Computed values

Compound  Symmetry  Theory  Remark  Result  experiment
MnKCs2F6  Fm-3m  HSEsol  in the listed cell's axes, as a mean over any domains of the calculated I4/mmm structure  C11 73.4 GPa; C12 21.2 GPa; C13 21.2 GPa; C33 73.4 GPa; C44 15.0 GPa; C66 15.0 GPa  -
ordered Ge0.75Sn0.25  Fm-3m  SevenNet-l3i5 (machine-learned potential)  doubtful: the cell is unstable against strain in DFT  C11 54.97 GPa; C12 62.65 GPa; C44 -47.51 GPa  -
In  I4/mmm  r2SCAN+rVV10  in the listed cell's axes, as a mean over any domains of the calculated Fm-3m structure; from a calculation that gave no moduli  C11 52.0 GPa; C12 39.9 GPa; C13 47.0 GPa; C33 44.9 GPa; C44 6.1 GPa; C66 -1.05 GPa  C11 = 44.5 GPa (single crystal, 293 K), C12 = 39.5 GPa (single crystal, 293 K), C13 = 40.5 GPa (single crystal, 293 K), C33 = 44.4 GPa (single crystal, 293 K), C44 = 6.55 GPa (single crystal, 293 K), C66 = 12 GPa (tetragonal, In type)
stibnite-type Bi2S3  -  B3LYP  from a calculation that gave no moduli  C11 9.4 GPa; C12 5.1 GPa; C13 8.4 GPa; C33 34.1 GPa; C44 18.7 GPa; C66 -5.2 GPa  -